First-principles data

When In3Ni2NaO7 (space group R-3m) is calculated with r²SCAN+U, the formation enthalpy is -0.9 eV atom⁻¹.
When Co2SeO3Cl2 (space group P21/m) is calculated with r²SCAN+U+rVV10, the formation enthalpy is -1.1 eV atom⁻¹.